Calculated properties

1. ordered Mg$_{0.5}$Cd$_{0.5}$S$_{0.25}$Te$_{0.75}$ in Cm, monoclinic, at 0.5 GPa: HSEsol V/N 30.3 A^3/atom
2. Hg1 V1 in P2$_1$/m, monoclinic: mBEEF (remark: doubtful: it includes the strain energy of another functional's geometry) formation enthalpy 0.28 eV/atom
3. Ag1 Gd1 O2 in P6$_3$/mmc, hexagonal: r²SCAN mean Bader effective charge Q$_B$ of Ag 0.47 e, mean Bader effective charge Q$_B$ of Gd 2.14 e, mean Bader effective charge Q$_B$ of O -1.31 e
4. Ag1 Al2 Cu1 Se4 in I-42m, tetragonal, Si replacing Al (SiAl): r2SCAN with HSE06 band edges charge-state transition level (0/+) referenced to the VBM 1.50 eV, charge-state transition level (0/+) under the CBM 0.24 eV, charge-state transition level (-/0) referenced to the VBM 1.52 eV, charge-state transition level (-/0) under the CBM 0.23 eV